First-principles data

## hexagonal Sn3Sc2O9 (P63/mcm)
r2SCAN results
magnetic moment per formula unit: 0.00 μB

## monoclinic NpTl2NaTe4 (P2/m)
r²SCAN+rVV10 results
total spin moment: 0.00 μB/formula unit

## tetragonal Mn2LaSiGeC (P4mm)
HISS results
remark: another spin order may be lower
total magnetic moment per formula unit: 6.81 μB

## triclinic Mn3V4NaO12 (P-1)
PBE+U results
remark: another spin order may be lower
magnetic moment per formula unit: 18.0 μB